DFT results

r2SCAN with HSE06 band edges gives Zn vacancy in BaSrZn2O2Se2 (P3m1) (site 1c at 2/3 1/3 0.77, in the growth that favours it most) a formation energy with Fermi level at valence band top (charge +4) of 0.81 eV, a formation energy with Fermi level at valence band top (charge +3) of 0.71 eV, a formation energy with Fermi level at valence band top (charge +2) of 0.90 eV, a formation energy with Fermi level at valence band top (charge +1) of 1.82 eV, a formation energy with Fermi level at valence band top (charge 0) of 2.13 eV and a formation energy with Fermi level at valence band top (charge -2) of 4.93 eV.
r2SCAN+rVV10 with HSE06 band edges gives a calcium-for-sodium substitution in antifluorite disodium selenide (under the most favorable growth conditions for the defect) a formation energy with Fermi level at valence band top (charge +1) of -2.06 eV and a formation energy with Fermi level at valence band top (charge 0) of 0.90 eV.
r2SCAN with HSE06 band edges gives C on O's site in TaON (C2/m) (site 4i at 0.36 0 0.79, in the growth that favours it most) (remark: further charges may be stable) a formation energy with Fermi level at valence band top (charge -2) of 7.94 eV.
r2SCAN+rVV10 with HSE06 band edges predicts that antisite mercury on the magnesium sublattice in Hg2MgS3 (Imm2) (under the most favorable growth conditions for the defect) (remark: further charges may be stable) has a formation energy with Fermi level at valence band top (charge +2) of -0.16 eV and a formation energy with Fermi level at valence band top (charge 0) of 0.01 eV.
r2SCAN with HSE06 band edges gives a phosphorus-site vacancy in YPS (Pnma) (under the most favorable growth conditions for the defect) a formation energy with Fermi level at valence band top (charge +3) of 1.42 eV, a formation energy with Fermi level at valence band top (charge +2) of 1.07 eV, a formation energy with Fermi level at valence band top (charge +1) of 0.86 eV, a formation energy with Fermi level at valence band top (charge 0) of 1.18 eV and a formation energy with Fermi level at valence band top (charge -1) of 1.63 eV.
r2SCAN+rVV10 with HSE06 band edges predicts that a neodymium-for-strontium substitution in inverse perovskite SnSr3O (under the most favorable growth conditions for the defect) has a formation energy with Fermi level at valence band top (charge +1) of 0.05 eV and a formation energy with Fermi level at valence band top (charge 0) of 0.21 eV.
r2SCAN+rVV10 with HSE06 band edges gives interstitial selenium in Zn2TeSe (R3m) (under the most favorable growth conditions for the defect) a formation energy with Fermi level at valence band top (charge +2) of 3.00 eV, a formation energy with Fermi level at valence band top (charge 0) of 2.38 eV, a formation energy with Fermi level at valence band top (charge -1) of 4.33 eV and a formation energy with Fermi level at valence band top (charge -2) of 5.94 eV.
r2SCAN+rVV10 with HSE06 band edges gives an antimony-site vacancy in InSb2S4Cl (C2/m) (Wyckoff 4i, x = 0.45, y = 0, z = 0.22, growth conditions giving the defect its lowest formation energy) a formation energy with Fermi level at valence band top (charge +3) of -0.56 eV, a formation energy with Fermi level at valence band top (charge +2) of -0.34 eV, a formation energy with Fermi level at valence band top (charge +1) of 0.20 eV, a formation energy with Fermi level at valence band top (charge 0) of 1.73 eV, a formation energy with Fermi level at valence band top (charge -1) of 2.44 eV and a formation energy with Fermi level at valence band top (charge -3) of 4.05 eV.
r2SCAN with HSE06 band edges gives a carbon-for-oxygen substitution in cubic cerium(IV) oxide (under the most favorable growth conditions for the defect) (remark: further charges may be stable) a formation energy with Fermi level at valence band top (charge -1) of 7.71 eV and a formation energy with Fermi level at valence band top (charge -2) of 10.23 eV.
r2SCAN+rVV10 with HSE06 band edges gives interstitial arsenic in BaLiAs (P-6m2) (under the most favorable growth conditions for the defect) a formation energy with Fermi level at valence band top (charge -1) of 2.52 eV.
r2SCAN with HSE06 band edges gives a chlorine-for-selenium substitution in RhBiSe (P213) (under the most favorable growth conditions for the defect) (remark: further charges may be stable) a formation energy with Fermi level at valence band top (charge 0) of 0.82 eV.
r2SCAN with HSE06 band edges predicts that Si on Al's site in CaAl2O4 (P21/c) (site 4e at 0.23 0.06 0.37, in the growth that favours it most) (remark: further charges may be stable) has a formation energy with Fermi level at valence band top (charge +1) of -3.95 eV and a formation energy with Fermi level at valence band top (charge -1) of 8.35 eV.
r2SCAN with HSE06 band edges gives interstitial zirconium in orthorhombic-I zirconium oxide (under the most favorable growth conditions for the defect) (remark: further charges may be stable) a formation energy with Fermi level at valence band top (charge +5) of -9.98 eV, a formation energy with Fermi level at valence band top (charge +4) of -9.40 eV, a formation energy with Fermi level at valence band top (charge +3) of -5.95 eV, a formation energy with Fermi level at valence band top (charge +1) of 1.56 eV and a formation energy with Fermi level at valence band top (charge 0) of 5.49 eV.
r2SCAN with HSE06 band edges predicts that Cu on Al's site in CuAlS2 (P-4m2) (in the growth that favours it most) has a formation energy with Fermi level at valence band top (charge -2) of 2.81 eV.
r2SCAN with HSE06 band edges gives antisite phosphorus on the boron sublattice in Ba3BO3P (P63/mmc) (under the most favorable growth conditions for the defect) (remark: further charges may be stable) a formation energy with Fermi level at valence band top (charge +1) of 1.08 eV and a formation energy with Fermi level at valence band top (charge 0) of 0.71 eV.
r2SCAN+rVV10 with HSE06 band edges predicts that a silicon-for-boron substitution in boron thiophosphate (BPS4) (I222) (under the most favorable growth conditions for the defect) has a formation energy with Fermi level at valence band top (charge +1) of -0.42 eV, a formation energy with Fermi level at valence band top (charge 0) of 1.67 eV and a formation energy with Fermi level at valence band top (charge -1) of 3.93 eV.
r2SCAN with HSE06 band edges gives lithium in an interstitial position in rutile titania (P42/mnm) (under the most favorable growth conditions for the defect) (remark: further charges may be stable) a formation energy with Fermi level at valence band top (charge +1) of -2.37 eV and a formation energy with Fermi level at valence band top (charge 0) of 0.91 eV.
r2SCAN with HSE06 band edges gives antisite antimony on the germanium sublattice in ScGeSbO6 (P42nm) (under the most favorable growth conditions for the defect) (remark: further charges may be stable) a formation energy with Fermi level at valence band top (charge +1) of -2.66 eV and a formation energy with Fermi level at valence band top (charge -1) of 4.95 eV.
r2SCAN+rVV10 with HSE06 band edges gives a cesium-site vacancy in HfAgCsTe3 (P21/m) (under the most favorable growth conditions for the defect) a formation energy with Fermi level at valence band top (charge 0) of 0.39 eV and a formation energy with Fermi level at valence band top (charge -1) of 0.42 eV.
r2SCAN with HSE06 band edges predicts that Ti vacancy in SrMg3TiN4 (I41/a) (in the growth that favours it most) has a formation energy with Fermi level at valence band top (charge -3) of 11.79 eV and a formation energy with Fermi level at valence band top (charge -4) of 14.17 eV.
r2SCAN+rVV10 with HSE06 band edges gives interstitial oxygen in stannic iodate (Sn(IO3)4) (P-1) (assuming phase equilibrium with the bulk decomposition products) a formation energy with Fermi level at valence band top (charge 0) of 1.72 eV and a formation energy with Fermi level at valence band top (charge -2) of 6.12 eV.
r2SCAN with HSE06 band edges predicts that interstitial oxygen in In2BaO4 (P21/c) (under the most favorable growth conditions for the defect) (remark: further charges may be stable) has a formation energy with Fermi level at valence band top (charge 0) of 1.71 eV, a formation energy with Fermi level at valence band top (charge -1) of 3.62 eV and a formation energy with Fermi level at valence band top (charge -2) of 5.35 eV.
r2SCAN with HSE06 band edges gives P on S's site in AgScS2 (P-3m1) (in the growth that favours it most) a formation energy with Fermi level at valence band top (charge 0) of 2.62 eV and a formation energy with Fermi level at valence band top (charge -1) of 3.12 eV.
r2SCAN+rVV10 with HSE06 band edges predicts that P on Si's site in Tl2SiS3 (P-1) (in the growth that favours it most) has a formation energy with Fermi level at valence band top (charge +1) of -0.63 eV, a formation energy with Fermi level at valence band top (charge 0) of 1.22 eV and a formation energy with Fermi level at valence band top (charge -1) of 2.21 eV.
r2SCAN with HSE06 band edges predicts that an aluminum-for-titanium substitution in zirconium titanate (ZrTiO4) (P2/c) (under the most favorable growth conditions for the defect) has a formation energy with Fermi level at valence band top (charge 0) of 1.83 eV and a formation energy with Fermi level at valence band top (charge -1) of 2.83 eV.
r2SCAN+rVV10 with HSE06 band edges gives a fluorine-for-selenium substitution in Mo2SeS3 (P3m1) (under the most favorable growth conditions for the defect) (remark: further charges may be stable) a formation energy with Fermi level at valence band top (charge +1) of 0.58 eV and a formation energy with Fermi level at valence band top (charge -1) of 2.66 eV.
r2SCAN+rVV10 with HSE06 band edges predicts that antisite magnesium on the aluminum sublattice in Al2Mg2S5 (P-3m1) (under the most favorable growth conditions for the defect) (remark: further charges may be stable) has a formation energy with Fermi level at valence band top (charge +1) of 1.10 eV, a formation energy with Fermi level at valence band top (charge 0) of 0.37 eV and a formation energy with Fermi level at valence band top (charge -1) of 1.11 eV.
r2SCAN with HSE06 band edges gives interstitial silicon in X1-lutetium orthosilicate (under the most favorable growth conditions for the defect) a formation energy with Fermi level at valence band top (charge +4) of -8.76 eV, a formation energy with Fermi level at valence band top (charge +3) of -5.08 eV, a formation energy with Fermi level at valence band top (charge +2) of -2.84 eV, a formation energy with Fermi level at valence band top (charge +1) of 1.35 eV, a formation energy with Fermi level at valence band top (charge 0) of 5.72 eV and a formation energy with Fermi level at valence band top (charge -1) of 10.57 eV.
r2SCAN with HSE06 band edges predicts that Sb on Ge's site in Ge5Si11 (Cm) (site 2a at 0.87 0 0.06, in the growth that favours it most) has a formation energy with Fermi level at valence band top (charge +1) of 0.20 eV and a formation energy with Fermi level at valence band top (charge 0) of 1.22 eV.
r2SCAN with HSE06 band edges predicts that interstitial Ga in RbGaCr2O8 (C2/m) (in equilibrium with the phases into which the crystal would decompose) has a formation energy with Fermi level at valence band top (charge +1) of 1.84 eV and a formation energy with Fermi level at valence band top (charge 0) of 4.48 eV.
r2SCAN+rVV10 with HSE06 band edges predicts that O vacancy in Tl2TeO3 (P21/c) (site 4e at 0.41 0.7 0.3, in the growth that favours it most) (remark: further charges may be stable) has a formation energy with Fermi level at valence band top (charge +2) of -1.97 eV, a formation energy with Fermi level at valence band top (charge +1) of -0.14 eV and a formation energy with Fermi level at valence band top (charge 0) of 1.00 eV.
r2SCAN with HSE06 band edges gives Sn on Bi's site in SrBiO2Br (Cmcm) (in the growth that favours it most) a formation energy with Fermi level at valence band top (charge 0) of 1.02 eV and a formation energy with Fermi level at valence band top (charge -1) of 3.11 eV.